AgCd2GaS4 (space group Pmn21) by PET-MAD-S 1.6 (machine-learned potential) => volume of the conventional unit cell 375.1 Å³, number of formula units Z 2
Mg4IrAuIn2 (space group P-6m2) by PET-MAD-S 1.6 (machine-learned potential) => cell volume V 158.1 Å³, number of formula units Z 1, volume per atom 19.76 Å³
Cs5AuO2S (space group P4/mmm) by r2SCAN => cell volume V 330.8 Å³, number of formula units Z 1, volume per atom 36.76 Å³
Sr2TiN2F2 (space group No. 139) by PBEsol => volume of the conventional unit cell (Z = 2) 204.1 Å³
hexagonal InGaO3 (space group P63/mmc) by r2SCAN+rVV10 => volume of the unit cell (Z = 2) 114.2 Å³
defect chalcopyrite mercury gallium selenide by r2SCAN => unit cell volume 366.1 Å³, number of atoms in the cell 14
K2TaNbO6 (space group No. 225) by MACE-MPA-0 (machine-learned potential) => conventional cell volume 528.8 Å³, number of atoms in the cell 40
HgZnSSe (space group Pmm2) by LDA => unit-cell volume 92.42 Å³, number of formula units Z 1